First-principles data

| crystal | space group | system | theory | result |
|---|---|---|---|---|
| rutile titanium(IV) oxide | P4_2/mnm | Rh(Ti) | DFT-HSE06 | ε(+1/0) − E_v 0.78 eV; E_c − ε(+1/0) 2.62 eV; ε(0/−1) − E_v 1.17 eV; E_c − ε(0/−1) 2.23 eV; ε(−1/−2) − E_v 3.17 eV; E_c − ε(−1/−2) 0.23 eV |
| Ge1 O8 Sn3 | Immm | Ge(Sn), Wyckoff position 4f (0.25, 0.5, 0), growth conditions most favorable for the defect | r2SCAN with HSE06 band edges | formation energy (E_F = E_g/2) 0.16 eV |